Computed values

InSb2S4Cl (space group C2/m, No. 12), indium-on-antimony antisite defect (In(Sb)), Wyckoff position 4i (0.45, 0, 0.22)
functional: HSE06
remark: further charges may be stable
(-2/0) defect level above the top of the valence band: 1.59 eV
(-2/0) defect level below the bottom of the conduction band: 0.61 eV

monoclinic ZrO2 (space group P2_1/c, No. 14), lanthanum–nitrogen complex (La(Zr)–N(O))
functional: r²SCAN
lowest total energy found for defects 3.88 Å apart minus that of the nearest pair in the -2 charge state: -0.20 eV
lowest total energy found for defects 4.05 Å apart minus that of the nearest pair in the -2 charge state: -0.19 eV
lowest total energy found for defects 4.27 Å apart minus that of the nearest pair in the -2 charge state: -0.18 eV
lowest total energy found for defects 4.4 Å apart minus that of the nearest pair in the -2 charge state: -0.19 eV
lowest total energy found for defects 4.47 Å apart minus that of the nearest pair in the -2 charge state: -0.15 eV
lowest total energy found for defects 4.52 Å apart minus that of the nearest pair in the -2 charge state: -0.03 eV

Cs3Rb4AgF8 (space group C2/m, No. 12)
functional: r²SCAN
mean atoms-in-molecules (AIM) basin volume for Cs: 34.1 Å3
mean atoms-in-molecules (AIM) basin volume for Rb: 26.5 Å3
mean atoms-in-molecules (AIM) basin volume for Ag: 24.4 Å3
mean atoms-in-molecules (AIM) basin volume for F: 17.6 Å3

Ca4Pt3Au (space group Pmm2, No. 25)
functional: r²SCAN
Pt 5d orbital occupancy per atom: 9.5
normalized first moment of the occupied Pt 5d projected density of states about EF: -2.57 eV
Au 5d orbital occupancy per atom: 9.8
normalized first moment of the occupied Au 5d projected density of states about EF: -4.98 eV

Pd3Au (space group I4/mmm, No. 139)
functional: r²SCAN
ε1 at 633 nm: -13
absorptive part ε2 of the complex permittivity for 633 nm light: 18

In3Te4 (space group R-3m, No. 166)
functional: PBEsol with spin–orbit coupling
room-temperature resistivity: 54.0 micro-ohm cm

Zr2PtH2 (space group I4/mmm, No. 139)
functional: HISS
softest optical mode frequency at q = 0 (negative if unstable): 110.1 cm-1

D019 Sc3In
functional: r²SCAN
bulk modulus B: 68 GPa

SnGeO4 (space group Cmmm, No. 65)
functional: r²SCAN
high-frequency dielectric constant ε∞: 4.14
ε_ion: 8.39
real part of the refractive index: 2.04
birefringence magnitude: 0.083
R (below Eg): 0.116
electronic polarizability: 7.82 Å³ per formula unit

Cu3Co3Te2O16 (space group P1, No. 1)
functional: HSE06
calculated energy gap: 1.45 eV

MgIr3 (space group Imm2)
functional: r²SCAN
free-carrier plasma frequency: 5.69 eV
r.m.s. Fermi speed: 6.42 ×10⁵ m/s
ρ·λ: 10.3 ×10⁻¹⁶ Ω m²
lowest Drude plasma frequency: 3.81 eV
Drude plasma energy (maximum over directions): 7.39 eV
product of bulk resistivity and mean free path (ρ0λ) along the optimal axis: 6.49 ×10⁻¹⁶ Ω m²

ZnHgS2 (space group Pmc2_1, No. 26)
functional: HSE06
calculated energy gap: 1.63 eV

Cu2MgSiS4 (space group I-42m, No. 121), fluorine substitutional on sulfur (F(S)), growth conditions most conducive to defect formation
functional: r2SCAN with HSE06 band edges
charge-state +1 formation energy (EF at the VB maximum): 0.80 eV
charge-state -1 formation energy (EF at the VB maximum): 4.20 eV

Ir2CuO6 (space group P4_2/mnm, No. 136)
functional: r²SCAN
unit-cell parameter a: 4.464 angstrom
c: 9.340 angstrom

KNaGeO3 (space group Pna2_1, No. 33)
functional: r²SCAN
remark: signs depend on the cell's orientation
electro-optic tensor element r23: -1.26 pm/V
electro-optic tensor element r33: -0.93 pm/V
electro-optic tensor element r13: -0.66 pm/V
electro-optic tensor element r42: -0.58 pm/V
electro-optic tensor element r51: 0.35 pm/V

MgC20N2F28 (space group P-1, No. 2)
functional: r2SCAN+rVV10 shifted to the HSE06 gap
n(0): 1.57
high-frequency dielectric constant ε∞: 2.47
index of refraction at 589 nm: 1.59
zero-frequency electronic birefringence Δn(0): 0.218
589 nm birefringence: 0.242
Abbe number (νd): 36

Ca2La3Ru (space group Immm, No. 71)
functional: r²SCAN
partial DOS of Ca 3d states at EF per eV and Ca atom: 0.65
partial DOS of La 5d states at EF per eV and La atom: 1.22
partial DOS of La 4f states at EF per eV and La atom: 0.10
partial DOS of Ru 4d states at EF per eV and Ru atom: 0.24

Ni15RhGe4 (space group P4/mmm)
functional: r²SCAN
μ0M: 0.27 T
spin polarisation at the Fermi level: -59 %

K3Hg2PtO6 (space group C2/m, No. 12)
functional: r²SCAN
mean atomic volume: 15.0 Å³ per atom

Zr2Ti3Ga4 (space group P2_1/c, No. 14)
functional: r²SCAN
partial DOS of Zr 4d states at EF per eV and Zr atom: 0.80
partial DOS of Ti 3d states at EF per eV and Ti atom: 0.94
partial DOS of Ga 4s states at EF per eV and Ga atom: 0.009
partial DOS of Ga 4p states at EF per eV and Ga atom: 0.15

Ta5Ge3B (space group P6_3/mcm, No. 193)
functional: r²SCAN
stiffness coefficient c11: 400 GPa
stiffness coefficient c12: 142 GPa
stiffness coefficient c13: 130 GPa
stiffness coefficient c33: 361 GPa
stiffness coefficient c44: 117 GPa

MoSi2-type Ti2Pd, lead substitutional on palladium (Pb(Pd)), substitution level 1/9
functional: r²SCAN
unit-cell parameter a: 3.116 angstrom
c: 10.10 angstrom
average nearest-neighbor distance at the 8-coordinate dopant site: 2.823 angstrom
change in average atomic volume: 2.574 %

BiInS3 (space group Pnma, No. 62), T/K = 300
functional: r2SCAN+rVV10
frequency below which phonons contribute 50% of κL in 100 nm grains: 38 cm-1
frequency below which phonons contribute 90% of κL in 100 nm grains: 146 cm-1

VW2S6 (space group Cm, No. 8)
functional: rev-vdW-DF2
remark: doubtful: the average over energy may be far from the value at the Fermi level itself, and can even change the other way
density of states within about 0.2 eV of the Fermi energy: 0.385 states/eV per atom

MnFe15 (space group Pm-3m, No. 221)
functional: PBEsol+DMFT
largest screened d-shell local moment in the paramagnetic phase: 3.063 μB
maximum instantaneous local moment of a d shell: 3.366 μB

Fe2Ir4Pt3 (space group C2/m, No. 12)
functional: PBEsol
remark: not the ground state
mean atomic volume: 13.8 Å³ per atom

NiAs-type ScTe, (10-12) surface plane
functional: r²SCAN
work function: 3.15 eV

CuMg2GaS4 (space group I-42m, No. 121)
functional: r²SCAN
stiffness coefficient c11: 89.3 GPa
stiffness coefficient c12: 59.6 GPa
stiffness coefficient c13: 59.0 GPa
stiffness coefficient c33: 96.1 GPa
stiffness coefficient c44: 34.9 GPa
stiffness coefficient c66: 42.1 GPa

La4InGa2 (space group R-3m, No. 166), (10-11) surface plane, 4.5 Å thick layer
functional: r2SCAN+SOC
work function: 2.36 eV

olivine-type Mn2GeSe4
functional: r²SCAN
Mn 3d orbital occupancy per atom: 5.3
band center ε_3d − E_VBM of occupied Mn states: -3.25 eV
Ge 4s orbital occupancy per atom: 1.3
band center ε_4s − E_VBM of occupied Ge states: -10.31 eV
Ge 4p orbital occupancy per atom: 2.2
Se 4p orbital occupancy per atom: 4.7

KCuUSe3 (space group Cmcm, No. 63)
functional: r2SCAN+rVV10
band center ε_5f − E_VBM of occupied U states: -0.70 eV
Se 4p orbital occupancy per atom: 4.6
band center ε_4p − E_VBM of occupied Se states: -2.90 eV

KPuSe2 (space group R-3m, No. 166)
functional: r2SCAN+rVV10
average electron effective mass: 11.00 m_e